r2SCAN run on LaBi [Fm-3m], (110) surface (remark: on (110), next to Bi and La) finished: r2SCAN E_act for surface dissociation of H2 (gas-phase initial state) = 0.841 eV, dissociation barrier of adsorbed H2 (r2SCAN) = 1.02 eV, transition-state (TS) energy for H2 splitting at the r2SCAN level = 0.84 eV, r2SCAN final-state (FS) energy of H2 split into neighbouring adsorbates = 0.70 eV